Simulation summary

Bi2Sn2O7 (Cc) was studied in r2SCAN shifted to the HSE06 gap, where its refractive index along the a axis at 589 nm equals 2.24, its real part of the refractive index for E ∥ b at 589 nm equals 2.26 and its RI (λ = 589 nm, ⊥ ab plane) equals 2.27.